| Crystal | Symmetry | System | Functional | Remark | Result |
|---|---|---|---|---|---|
| zincite (ZnO) | - | O vacancy | r2SCAN meta-GGA | - | metastable E(1+/2+) - E_VBM 0.96 eV; metastable E(0/1+) - E_VBM 0.39 eV |
| cubic GaSb | - | pair made of a Sb vacancy and a Ga vacancy | HSE06 hybrid DFT | - | metastable E(1-/0) - E_VBM 0.63 eV; metastable E_CBM - E(1-/0) 0.13 eV; metastable E(2-/1-) - E_VBM 0.28 eV; metastable E_CBM - E(2-/1-) 0.47 eV |
| ZnGaInO4 | P2/m, #10 | pair made of an O vacancy and an In vacancy, ordered alloy | r2SCAN meta-GGA | - | metastable E(0/1+) - E_VBM -0.28 eV |
| hexagonal La2O3 | P-3m1 | interstitial O | PBE0 | the host may rearrange around O_i(+2) | metastable E(1+/2+) - E_VBM 1.49 eV |
| m-ZrO2 | - | pair made of F at an interstitial site and Si replacing Zr | HSE06 hybrid DFT | some electrons of Si_Zr–F_i(-3) may be the host's own; Si_Zr–F_i can rearrange into a lower defect | metastable E(3-/2-) - E_VBM 4.88 eV; metastable E_CBM - E(3-/2-) 0.32 eV |
| monoclinic HfO2 | P21/c | Ba on Hf's site next to Sr on Hf's site | HSE06 hybrid DFT | - | metastable E(2-/1-) - E_VBM 1.35 eV; metastable E_CBM - E(2-/1-) 4.34 eV; metastable E(3-/2-) - E_VBM 2.27 eV; metastable E_CBM - E(3-/2-) 3.42 eV; metastable E(4-/3-) - E_VBM 2.15 eV; metastable E_CBM - E(4-/3-) 3.54 eV |
| rutile TiO2 | P42/mnm | Al on Ti's site next to Mg on Ti's site | HSE06 hybrid DFT | sensitive to the host's soft mode | metastable E(1-/0) - E_VBM 0.70 eV; metastable E_CBM - E(1-/0) 2.68 eV; metastable E(2-/1-) - E_VBM 0.71 eV; metastable E_CBM - E(2-/1-) 2.68 eV; metastable E(3-/2-) - E_VBM 0.30 eV; metastable E_CBM - E(3-/2-) 3.08 eV |